compound & space group & method & conventional cell volume (Z = 4) [Å³] \\
\hline
CuAlSSe & No. 12 & DFT-PBEsol & 287.6 \\